DFT results

Task: estimate the SevenNet-0 (machine-learned potential) result for rhombohedral ordered GaP$_{0.5}$Sb$_{0.5}$ (R3m).
Answer: volume per atom 24.9 Å³/atom

Q: What does MACE-MPA-0 (machine-learned potential) give for hexagonal AlWZrC (P6$_3$mc)?
A: The frequency of the lowest Γ-point optical mode (negative values denote imaginary frequencies) is 55.61 cm⁻¹.

Task: estimate the r2SCAN+rVV10 result for rhombohedral Pb$_5$Ba$_3$S$_8$ (R3m).
Answer: volume per atom 28.9 Å³/atom

Q: What does PET-MAD-S 1.6 (machine-learned potential) give for rock salt lead monoselenide (-0.5% biaxial strain in the (111) plane)?
A: The E$_{strained}$ − E$_{unstrained}$ is 0.225 meV atom⁻¹ and the average of the two in-plane principal stresses (tension taken as positive) is -0.262 GPa.